La2ScAlO6 (P21/c) by r2SCAN meta-GGA => density 6.12 g/cm³, energy above competing phases 17 meV/atom, cohesive energy 6.96 eV/atom
tetragonal intermetallic BaPt2InSn (P4/nmm, #129) by r2SCAN meta-GGA => reflectance (450 nm) 43 %, reflectance (550 nm) 64 %, reflectance (633 nm) 69 %, reflectance (650 nm) 69 %
Ta2WCo5 (Pmmm), at 4 GPa by r2SCAN meta-GGA => volume 12.4 Å³/atom
chromium(110) in contact with boron nitride (110) (zinc blende structure) by r²SCAN+rVV10 with HSE06 band edges => electron barrier 2.85 eV
tetragonal barium strontium titanium oxide BaSrTi2O6 (I4mm, #107), neutral V_Ba, Ba-rich by r2SCAN meta-GGA => unrelaxed formation energy 10.24 eV, change of net moment 0.0 μB
SrPdF6 (Fm-3m) by PET-MAD-S 1.6 (machine-learned potential) => lowest optical phonon at the zone centre (negative if imaginary) -95.55 cm⁻¹
IrPdCuGa (F-43m), +1% biaxial strain in the (001) plane by SOGGA => density of states within about 0.2 eV of the Fermi level 0.353 states/eV per atom, mean Fermi velocity 5.631 10⁵ m/s, energy relative to the unstrained cell 1.437 meV/atom, mean in-plane stress, positive in tension 1.933 GPa
tetragonal intermetallic Ca2Ag4ZnAl3 (P-4m2, #115) by r2SCAN meta-GGA => theoretical band gap 0.00 eV
TiVMoIr (F-43m) by r2SCAN meta-GGA => absorption of a small sphere in water (400 to 700 nm) 8.0 μm²/μm³, absorption of a small sphere in water (700 to 1350 nm) 1.9 μm²/μm³
trigonal SnWSe2Te2 (P3m1, #156) by HISS => theoretical band gap 0.00 eV
TiO2-II (Pbcn, #60) by r2SCAN meta-GGA => mean on site force constant (Ti) 315 N/m, mean on site force constant (O) 210 N/m
Sr3PdAs4 (Immm) by r²SCAN+rVV10 => volume 26.9 Å³/atom
film of zinc sulfide (110) (F-43m) on barium orthotitanate (10-1) (P21/c) by r²SCAN+rVV10 => work of separation 0.832 J/m², shortest distance across 1.93 Å, interface dipole 1.55 eV
Cu3PO4 (P-3m1), (0001) surface by r2SCAN meta-GGA => surface semilocal electron affinity 4.19 eV, surface semilocal ionisation energy 4.91 eV
RbAuBr4 (P21/c) by r²SCAN with spin–orbit coupling (remark: The undoped crystal's own electrons and holes change the coefficient by 10 μV/K or more up to 10¹⁸ per cm³ at 900 K, and the second set's often at heavier doping and lower temperature too. Those values hang on the gap, and on giving electrons and holes the same relaxation time. r2SCAN usually makes a gap too narrow; The holes are so heavy that they may hop rather than move in bands, which the calculation assumes) => undoped Seebeck coefficient with scattering by density of states (900 K) -376 μV/K
monoclinic BS2 (P21/c, #14), H_i by r²SCAN+rVV10 with HSE06 band edges => zero phonon line (electron capture at charge 0) 1.96 eV, relaxation energy (electron capture at charge 0) 0.22 eV, mean phonon energy (electron capture at charge 0) 77 meV, classical barrier to nonradiative capture (electron capture at charge 0) 3.42 eV, emission peak if radiative (electron capture at charge 0) 1.74 eV, emission width at 300 K (electron capture at charge 0) 0.32 eV